Simulation summary

| crystal | symmetry | theory | result |
|---|---|---|---|
| Co₂(PO₄)F | I4₁/amd | r²SCAN+rVV10 | volume of the conventional unit cell 358.4 Å³; number of formula units Z 4 |
| hexagonal Fe₂P | - | HSE06+D3 | unit cell volume 107.8 Å³; number of formula units Z 3 |
| LiCr₂IO₆ | R3 | PET-OMat-S (machine-learned potential) | volume of the unit cell (hexagonal axes) 339.6 Å³; number of atoms in the cell 30; volume per atom 11.32 Å³ |
| KNaSn₂I₆ | R3 | r²SCAN+rVV10 | volume of the conventional unit cell (hexagonal axes) 1251 Å³; number of atoms in the cell 30; volume per atom 41.69 Å³ |
| rock-salt GaAs | Fm-3m | PET-MAD-S 1.6 (machine-learned potential) | unit cell volume (8 atoms) 150.9 Å³; volume per atom 18.87 Å³ |
| KGeSiH | P3m1 | r2SCAN meta-GGA | volume of the conventional unit cell 166.4 Å³; number of formula units Z 2 |
| rock salt MgO | - | PET-OMAD-S (machine-learned potential) | unit cell volume (8 atoms) 75.06 Å³ |
| CsTlTiF6 | P3m1 | DFT-LDA | conventional cell volume (9 atoms) 142.6 Å³ |
| delta-NbN | - | r2SCAN meta-GGA | volume of the unit cell 85.83 Å³; number of formula units Z 4 |
| NiAs-type ScTe | - | DFT (PBEsol) | unit cell volume (4 atoms) 97.81 Å³ |
| Ba3AlAs3 | Cmce | r²SCAN+rVV10 | unit cell volume 1815 Å³; number of formula units Z 8 |
| HfZrTa₂Si₂ | I4mm | r2SCAN meta-GGA | volume of the unit cell 215.2 Å³; number of formula units Z 2; volume per atom 17.93 Å³ |
| CoPtSe₄ | C2/m | rVV10 | unit cell volume 968.6 Å³; number of formula units Z 8 |
| zinc blende AlP | - | SCAN | volume of the conventional unit cell 163.8 Å³; number of formula units Z 4 |
| W₂MoN₃ | P6̄m2 | rSCAN | unit cell volume (6 atoms) 61.20 Å³ |
| RbO4Cl | Cmcm | DFT (PBEsol) | cell volume 474.2 Å³; number of formula units Z 4; volume per atom 19.76 Å³ |
| ZnInAsTe | Pmn2₁ | r²SCAN+rVV10 | unit cell volume (8 atoms) 225.4 Å³ |
| BaTiN₂ | P4/nmm | DFT-LDA | unit cell volume (Z = 2) 122.4 Å³; volume per atom 15.30 Å³ |
| Sn₂O₄Se | Cm | r²SCAN+rVV10 | unit cell volume 2244 Å³; number of formula units Z 22; volume per atom 14.57 Å³ |
| La₂FeO₅ | Pnma | r²SCAN+U | cell volume V (Z = 4) 485.4 Å³ |
| Ta | Fm3̄m | EAM (force field) | volume of the conventional unit cell 70.97 Å³; number of atoms in the cell 4; volume per atom 17.74 Å³ |
| tetragonal TlInTe2 | I4/mcm | MACE-MPA-0 (machine-learned potential) | cell volume 560.5 Å³; number of atoms in the cell 16; volume per atom 35.03 Å³ |
| chalcopyrite AgGaS₂ | I4̄2d | vdW-DF2 | cell volume 385.8 Å³; number of formula units Z 4 |
| α-GeS | - | rev-vdW-DF2 | volume of the unit cell 167.4 Å³; number of atoms in the cell 8 |
| BeCd₃TeSe₃ | R3m | Hartree-Fock+SOC | cell volume (hexagonal axes, Z = 3) 698.5 Å³; volume per atom 29.11 Å³ |
| MgMn₄S₆ | R3̄ | PET-OMat-S (machine-learned potential) | conventional cell volume (hexagonal axes, Z = 3) 585.9 Å³; volume per atom 17.75 Å³ |
| Pt7Mg | Fm-3m | PET-OMat-S (machine-learned potential) | volume of the conventional unit cell 497.7 Å³; number of formula units Z 4 |
| AlB2-type ZrB₂ | P6/mmm | HSE06 hybrid DFT | unit cell volume (3 atoms) 30.46 Å³ |
| K₅Cl₄Br | R3̄m | PET-OMat-S+D3(BJ) (machine-learned potential) | cell volume V (hexagonal axes, 30 atoms) 949.6 Å³ |
| Ti₂Mo | Cmcm | HSEsol+SOC | volume of the unit cell (Z = 4) 191.0 Å³ |
| CuInSnTe₄ | I4̄ | r2SCAN meta-GGA | volume of the unit cell 470.5 Å³; number of formula units Z 2 |
| RbKSc₂As₂O | I4mm | DFT (PBEsol) | volume of the unit cell (Z = 2) 327.1 Å³ |